Computed values

HfTa3C4 in Pm-3m, #221; MACE-MPA-0 (machine-learned potential); unit-cell volume 91.61 Å³; number of atoms in the cell 8
RbMgAs3O6 in R3; PBEsol+D3; unit-cell volume (hexagonal axes) 574.5 Å³; number of formula units Z 3
PtPdGeSi in Pmc21; DFT-PBE; unit-cell volume 128.2 Å³; number of atoms in the cell 8
Mo9PtCoCu in P4mm, #99; DFT-PBEsol; unit-cell volume (Z = 1) 173.6 Å³; volume per atom 14.47 Å³
gillardite (Cu3Ni(OH)6Cl2); r²SCAN+U+rVV10; unit-cell volume (hexagonal axes) 554.0 Å³; number of formula units Z 3
Mn3Fe3Sn2 in P-6m2, #187; DFT-PBEsol; unit-cell volume (8 atoms) 105.5 Å³
SmIrIn2 in Cmcm; DFT (r2SCAN); unit-cell volume (Z = 4) 357.6 Å³
InAl3PSb3 in Pmm2; DFT (r2SCAN); unit-cell volume (8 atoms) 225.8 Å³
ZrGeSi4N8 in F-43m; DFT-PBEsol; unit-cell volume (56 atoms) 528.4 Å³
Ni2BiCuIn8 in P422, #89; DFT (r2SCAN); unit-cell volume (Z = 1) 258.8 Å³
CuAu-ordered Ga2PAs; SevenNet-0 (machine-learned potential); unit-cell volume 88.57 Å³; number of formula units Z 1
KMg4P3 in R-3m, #166; DFT (r2SCAN); unit-cell volume (hexagonal axes, Z = 3) 558.0 Å³
Rb2CaSnPo4 in P2/m; r²SCAN+rVV10; unit-cell volume (8 atoms) 316.3 Å³
K2CaCl4 in Pbam, #55; r²SCAN+rVV10; unit-cell volume 404.2 Å³; number of formula units Z 2
CoPt3 in Pmmn, #59; SevenNet-l3i5 (machine-learned potential); unit-cell volume (8 atoms) 117.6 Å³
Ba4SrMgN2Bi2 in Cmmm; AM05; unit-cell volume 599.8 Å³; number of atoms in the cell 20
Ti3Cu2As4 in R-3m, #166; DFT (r2SCAN); unit-cell volume (hexagonal axes) 447.1 Å³; number of atoms in the cell 27
Ti4N in C2/m, #12; DFT (r2SCAN); unit-cell volume 144.9 Å³; number of formula units Z 2
3C-aluminium nitride; DFT-PBEsol; unit-cell volume 84.37 Å³; number of formula units Z 4
Bi3Sb2S2 in R-3m; r²SCAN+rVV10; unit-cell volume (hexagonal axes) 613.4 Å³; number of formula units Z 3; volume per atom 29.21 Å³
ordered Sc0.5Al2.5BN4 in P3m1, #156; TM; unit-cell volume (16 atoms) 156.8 Å³; volume per atom 9.800 Å³
Na4La3CeS8 in R-3m; r²SCAN+rVV10; unit-cell volume (hexagonal axes, 48 atoms) 1198 Å³
La3TiO4Cl5 in Pnma, #62; DFT-PBEsol; unit-cell volume (Z = 4) 976.4 Å³; volume per atom 18.78 Å³
TaP in I41md; r²SCAN+SOC; unit-cell volume 125.8 Å³; number of formula units Z 4